Within r²SCAN, Hf3Pt4Sb4 in I-42m is found to have a shear modulus of 54 GPa and a Young's modulus of 141 GPa.
Within r2SCAN+U, Am2ZrTiO6 in I4/m is found to have a volume of 12.9 Å³/atom.
Cu2AgFrSe2 in C2/m, no. 12 was studied in r²SCAN, where its lowest optical phonon at the zone centre (negative if imaginary) equals 43.90 cm⁻¹, its mean electronic relative permittivity equals 4.773 and its long-wavelength refractive index (mean over directions) equals 2.185.
AlTi2HfB in P4/mmm, no. 123 (lattice parameters set to HfTi2InB values) was studied in HSE06, where its lowest optical phonon at the zone centre (negative if imaginary) equals 156.7 cm⁻¹.
Ni4CoY2Si3 in P-4m2, no. 115 was studied in GGA-PBEsol, where its volume equals 14.4 Å³/atom.
Hole carriers in HgKAs in P6_3/mmc, no. 194 was studied in r2SCAN+SOC (remark: The undoped crystal's own electrons and holes change the coefficient by 10 μV/K or more up to 10²⁰ per cm³ at 300 K, up to 10²⁰ at 600 K and up to 10²⁰ at 900 K, and the second set's often at heavier doping and lower temperature too. Those values, of which some even have their sign reversed, hang on the gap, and on giving electrons and holes the same relaxation time. r2SCAN usually makes a gap too narrow), where its Seebeck coefficient at 600 K (doping 1e+18 per cm³) equals -77 μV/K, its Seebeck coefficient at 600 K (doping 1e+19 per cm³) equals -57 μV/K, its Seebeck coefficient at 600 K (doping 1e+20 per cm³) equals 109 μV/K and its Seebeck coefficient at 600 K (doping 1e+21 per cm³) equals 53 μV/K.
Within BEEF-vdW, TaAgCl6 in R-3, no. 148 is found to have a bulk modulus of 16 GPa.
Within r2SCAN+rVV10, Ca2CuO2Br2 in I4/mmm (at 300 K) is found to have a lattice thermal conductivity within one 100 nm grain (a) of 3.6 W/(m K), a lattice thermal conductivity within one 100 nm grain (b) of 3.6 W/(m K) and a lattice thermal conductivity within one 100 nm grain (c) of 0.54 W/(m K).
Within r²SCAN, the (111) surface of Heusler SnTiFe2 in Fm-3m, no. 225 (Fe termination above Sn) is found to have a work function of 3.68 eV.
Au2V4CN in P-3m1, no. 164 was studied in r²SCAN, where its resistivity times mean free path along worst axis equals 21.1 ×10⁻¹⁶ Ω m².
Tl3TbEr2Se6 in C2/m was studied in r2SCAN+rVV10, where its mean Bader charge (Tl) equals 0.58 e, its mean Bader charge (Tb) equals 1.87 e, its mean Bader charge (Er) equals 1.89 e and its mean Bader charge (Se) equals -1.23 e.
PuInOS2 in P4/nmm, no. 129 was studied in r²SCAN, where its nearest neighbours (Pu–O) equals 2.31 Å and its nearest neighbours (In–S) equals 2.52 Å.
Holes in Cs2S3 in Cmc21 was studied in HSE06+SOC (remark: The holes are so heavy that they may hop rather than move in bands, which the calculation assumes), where its Seebeck coefficient at 300 K (doping 1e+18 per cm³) equals 704 μV/K, its Seebeck coefficient at 300 K (doping 1e+19 per cm³) equals 506 μV/K, its Seebeck coefficient at 300 K (doping 1e+20 per cm³) equals 310 μV/K and its Seebeck coefficient at 300 K (doping 1e+21 per cm³) equals 127 μV/K.
Ag2La6N in P2_1/c, no. 14 was studied in r²SCAN, where its electrons per atom (filled shells, La 5d) equals 2.1, its band centre from the Fermi level (filled shells, La 5d) equals -1.31 eV, its electrons per atom (filled shells, La 4f) equals 0.1, its band centre from the Fermi level (filled shells, La 4f) equals -1.51 eV, its electrons per atom (filled shells, Ag 4d) equals 9.7 and its band centre from the Fermi level (filled shells, Ag 4d) equals -5.25 eV.
Within HSE06, TlYSeTe in P-6m2, no. 187 is found to have a lattice constant a of 4.286 Å, a lattice constant c of 16.05 Å, a density of 6.499 g/cm³, a mean distance to the nearest neighbour of 3.070 Å and a shortest distance between two atoms of 2.898 Å.
LiScBaSSe2 in Cmcm, no. 63 ((100) biaxial strain, ε = +2%) was studied in r²SCAN, where its lowest optical phonon at the zone centre (negative if imaginary) equals 60.82 cm⁻¹, its mean electronic relative permittivity equals 6.134 and its long-wavelength refractive index (mean over directions) equals 2.477.